Task: estimate the EAM (force field) result for Ag5Al4 in P-1.
Answer: unit cell volume (9 atoms) 151.7 Å³ and volume per atom 16.86 Å³

Task: estimate the r2SCAN result for AgCuSe2 in C2/m.
Answer: unit cell volume (8 atoms) 165.3 Å³